Calculated properties

DFT (PBE) run on Li7Sn [R-3m] finished: total magnetic moment per atom = 0.00 μB/atom
r2SCAN meta-GGA run on ScCo2Si2 [I4/mmm] finished: total magnetic moment per atom = 0.00 μB/atom
r²SCAN+rVV10 run on Rb₂Ba₂Te₃ [I2₁3, no. 199] finished: total magnetic moment per atom = 0.00 μB/atom
DFT (PBE) run on Sr2CuFe2N3 [C2/c] finished: total magnetic moment per atom = 0.00 μB/atom
DFT (PBE) run on O3-type NaVS₂ (remark: not the ground state) finished: total magnetic moment per atom = 0.50 μB/atom
r²SCANh run on BeTiN₂ [Pnma, no. 62] finished: total magnetic moment per atom = 0.00 μB/atom
r2SCAN meta-GGA run on AuAsTe [Pca2₁, no. 29] finished: total magnetic moment per atom = 0.00 μB/atom
r2SCAN meta-GGA run on SrLa₂Mg₂Sn₃ [P4/mmm, no. 123] finished: total magnetic moment per atom = 0.00 μB/atom
r2SCAN meta-GGA run on PdBi₂ [I4/mcm, no. 140] finished: total magnetic moment per atom = 0.00 μB/atom
DFT (PBEsol) run on Rb2LiRhBr6 [Fm-3m] finished: total magnetic moment per atom = 0.00 μB/atom
r²SCAN+rVV10 run on Ra₂MgMoO₆ [P3̄m1, no. 164] finished: total magnetic moment per atom = 0.00 μB/atom
DFT (PBEsol) run on Pd3Al [Cmcm] finished: total magnetic moment per atom = 0.00 μB/atom
r2SCAN meta-GGA run on KZn₂InTe₄ [Ama2, no. 40] finished: total magnetic moment per atom = 0.00 μB/atom
r²SCAN+rVV10 run on PdHfTe₂ [P3m1, no. 156] finished: total magnetic moment per atom = 0.00 μB/atom
r²SCAN+U run on NiTcF₆ [P2₁/c, no. 14] finished: total magnetic moment per atom = 0.12 μB/atom
DFT (PBEsol) run on Li₂SnSiS₄ [Cm, no. 8] finished: total magnetic moment per atom = 0.00 μB/atom
r2SCAN meta-GGA run on Y₂ReC₂ [Pnma, no. 62] finished: total magnetic moment per atom = 0.00 μB/atom
r2SCAN meta-GGA run on B₂S₃ [P1, no. 1] finished: total magnetic moment per atom = 0.00 μB/atom
r2SCAN meta-GGA run on AcNbO₃ [Pm3̄m, no. 221] finished: total magnetic moment per atom = 0.00 μB/atom
r2SCAN meta-GGA run on YPO₄ [Cmcm, no. 63] finished: total magnetic moment per atom = 0.00 μB/atom
r2SCAN meta-GGA run on Mg₂PBr [R3̄m, no. 166] finished: total magnetic moment per atom = 0.00 μB/atom
r2SCAN meta-GGA run on CaLa₂TaSb₅ [Cmcm, no. 63] finished: total magnetic moment per atom = 0.00 μB/atom
r²SCAN+rVV10 run on HoScO₂Cl₂ [P2₁/c, no. 14] (remark: 4f moments left out) finished: total magnetic moment per atom = 0.00 μB/atom
r²SCAN+rVV10 run on BaPt(CN)₄ [P4/mmm, no. 123] finished: total magnetic moment per atom = 0.00 μB/atom